## orthorhombic Ge3 Se1 Sn2 Te4 (Imm2, no. 44)
PET-MAD-S 1.6 (machine-learned potential) results
volume of the conventional unit cell: 580.1 Å³
number of formula units Z: 2